DFT results

Ni3AgSb8 (R-3) / r²SCAN / electrons per atom (filled shells, Sb 5p) 3.3 / band centre from the Fermi level (filled shells, Sb 5p) -3.25 eV
Ti4Nb2Ge3C3 (C2/c) / r²SCAN / electrons per atom (filled shells, Ge 4p) 2.8 / band centre from the Fermi level (filled shells, Ge 4p) -3.37 eV / electrons per atom (filled shells, C 2p) 3.3 / band centre from the Fermi level (filled shells, C 2p) -4.09 eV
PtIn5 (I4/mcm) / r²SCAN / electrons per atom (filled shells, Pt 5d) 9.0 / band centre from the Fermi level (filled shells, Pt 5d) -3.81 eV / electrons per atom (filled shells, In 5s) 1.1 / band centre from the Fermi level (filled shells, In 5s) -5.45 eV / electrons per atom (filled shells, In 5p) 1.9 / band centre from the Fermi level (filled shells, In 5p) -3.83 eV
NaWBr6 (C2/c) / r²SCAN+U+rVV10 / electrons per atom (filled shells, W 5d) 4.3 / electrons per atom (filled shells, Br 4p) 5.3 / band centre from the valence band top (filled shells, Br 4p) -1.91 eV
MgTiPd2Sb2 (I-42d) / r²SCAN / electrons per atom (filled shells, Sb 5p) 4.0 / band centre from the valence band top (filled shells, Sb 5p) -3.48 eV
TlPH2Se2 (C2/m) / r²SCAN+rVV10 / electrons per atom (filled shells, Se 4p) 4.5 / band centre from the valence band top (filled shells, Se 4p) -1.78 eV
Zn2In2S5 (R3m) / r²SCAN+rVV10 / electrons per atom (filled shells, Zn 3d) 10 / band centre from the valence band top (filled shells, Zn 3d) -6.85 eV / electrons per atom (filled shells, In 5s) 0.9 / band centre from the valence band top (filled shells, In 5s) -7.47 eV / electrons per atom (filled shells, In 5p) 1.5 / electrons per atom (filled shells, S 3p) 4.9
Sc4Au3Al (R-3m) / r²SCAN / electrons per atom (filled shells, Sc 3d) 1.9 / band centre from the Fermi level (filled shells, Sc 3d) -2.28 eV / electrons per atom (filled shells, Au 5d) 9.5 / band centre from the Fermi level (filled shells, Au 5d) -5.31 eV / electrons per atom (filled shells, Al 3p) 2.8 / band centre from the Fermi level (filled shells, Al 3p) -2.56 eV
Sr3Si4 (Immm) / r²SCAN / electrons per atom (filled shells, Si 3p) 3.4 / band centre from the Fermi level (filled shells, Si 3p) -3.22 eV
Hf2NiP2 (P63/mmc) / r²SCAN / electrons per atom (filled shells, Hf 5d) 3.2 / band centre from the Fermi level (filled shells, Hf 5d) -3.71 eV / electrons per atom (filled shells, Ni 3d) 8.8 / band centre from the Fermi level (filled shells, Ni 3d) -2.91 eV / electrons per atom (filled shells, P 3p) 3.8 / band centre from the Fermi level (filled shells, P 3p) -5.01 eV
ScRhPtCu (F-43m) / r²SCAN / electrons per atom (filled shells, Sc 3d) 1.8 / band centre from the Fermi level (filled shells, Sc 3d) -2.85 eV / electrons per atom (filled shells, Rh 4d) 8.5 / band centre from the Fermi level (filled shells, Rh 4d) -1.99 eV / electrons per atom (filled shells, Pt 5d) 9.1 / band centre from the Fermi level (filled shells, Pt 5d) -3.35 eV
Hf2ZrBi (P4/mmm) / r²SCAN / electrons per atom (filled shells, Hf 5d) 3.0 / band centre from the Fermi level (filled shells, Hf 5d) -1.57 eV / electrons per atom (filled shells, Zr 4d) 3.2 / band centre from the Fermi level (filled shells, Zr 4d) -1.17 eV / electrons per atom (filled shells, Bi 6s) 1.6 / band centre from the Fermi level (filled shells, Bi 6s) -11.78 eV
Ba4YRu3O12 (Cm) / r²SCAN / electrons per atom (filled shells, Ba 5p) 5.9 / band centre from the valence band top (filled shells, Ba 5p) -12.33 eV / electrons per atom (filled shells, Y 4d) 1.3 / band centre from the valence band top (filled shells, Y 4d) -3.97 eV / electrons per atom (filled shells, Ru 4d) 5.8 / band centre from the valence band top (filled shells, Ru 4d) -4.33 eV
Ti2Pt2SnSi (Pm) / r²SCAN / electrons per atom (filled shells, Ti 3d) 2.8 / band centre from the valence band top (filled shells, Ti 3d) -1.84 eV / electrons per atom (filled shells, Pt 5d) 8.8 / band centre from the valence band top (filled shells, Pt 5d) -4.22 eV / electrons per atom (filled shells, Sn 5s) 1.4 / band centre from the valence band top (filled shells, Sn 5s) -7.74 eV
RbSeO2F (P21/m) / r²SCAN / electrons per atom (filled shells, F 2p) 5.6 / band centre from the valence band top (filled shells, F 2p) -3.59 eV
V4W3Mo4 (I4/mmm) / r²SCAN / electrons per atom (filled shells, V 3d) 3.9 / band centre from the Fermi level (filled shells, V 3d) -1.58 eV / electrons per atom (filled shells, W 5d) 4.9 / band centre from the Fermi level (filled shells, W 5d) -2.61 eV / electrons per atom (filled shells, Mo 4d) 5.3 / band centre from the Fermi level (filled shells, Mo 4d) -2.45 eV
ordered YAs0.5P0.5 (P4/mmm) / r²SCAN / electrons per atom (filled shells, Y 4d) 1.9 / electrons per atom (filled shells, As 4s) 1.5 / band centre from the Fermi level (filled shells, As 4s) -10.38 eV / electrons per atom (filled shells, As 4p) 4.0 / band centre from the Fermi level (filled shells, As 4p) -2.27 eV / electrons per atom (filled shells, P 3p) 4.0
TiMnPd2 (I4/mmm) / r²SCAN / electrons per atom (filled shells, Ti 3d) 2.8 / band centre from the Fermi level (filled shells, Ti 3d) -2.10 eV / electrons per atom (filled shells, Mn 3d) 5.5 / band centre from the Fermi level (filled shells, Mn 3d) -3.35 eV / electrons per atom (filled shells, Pd 4d) 9.3 / band centre from the Fermi level (filled shells, Pd 4d) -3.78 eV
Zr3Ir5 (Cmmm) / r²SCAN / electrons per atom (filled shells, Zr 4d) 3.0 / band centre from the Fermi level (filled shells, Zr 4d) -3.41 eV / electrons per atom (filled shells, Ir 5d) 8.0 / band centre from the Fermi level (filled shells, Ir 5d) -3.15 eV
KCuThSe3 (Cmcm) / r²SCAN+rVV10 / electrons per atom (filled shells, K 3p) 6.0 / band centre from the valence band top (filled shells, K 3p) -13.52 eV / electrons per atom (filled shells, Cu 3d) 9.7 / band centre from the valence band top (filled shells, Cu 3d) -1.59 eV / electrons per atom (filled shells, Th 6d) 2.4 / electrons per atom (filled shells, Th 5f) 0.7
AgIrSbO6 (P-31c) / r²SCAN / electrons per atom (filled shells, Sb 5p) 1.0 / band centre from the Fermi level (filled shells, Sb 5p) -5.82 eV / electrons per atom (filled shells, O 2p) 4.9 / band centre from the Fermi level (filled shells, O 2p) -3.95 eV
C18H15N3O (P21) / r²SCAN+rVV10 / electrons per atom (filled shells, N 2p) 3.1 / band centre from the valence band top (filled shells, N 2p) -4.95 eV
RbMgInF6 (Imma) / r²SCAN / electrons per atom (filled shells, Rb 4p) 6.0 / band centre from the valence band top (filled shells, Rb 4p) -7.49 eV / electrons per atom (filled shells, In 5s) 0.4 / band centre from the valence band top (filled shells, In 5s) -4.45 eV / electrons per atom (filled shells, In 5p) 0.5 / band centre from the valence band top (filled shells, In 5p) -2.72 eV
LaOsRhB2 (F222) / r²SCAN / electrons per atom (filled shells, Rh 4d) 8.1 / band centre from the Fermi level (filled shells, Rh 4d) -3.27 eV / electrons per atom (filled shells, B 2p) 2.4 / band centre from the Fermi level (filled shells, B 2p) -3.73 eV